Simulation summary

Task: estimate the r²SCAN result for orthorhombic SrLaPd₆Au₄ (Immm).
Answer: mean nearest-neighbour (NN) distance of lanthanum for a coordination number of 18 3.423 angstrom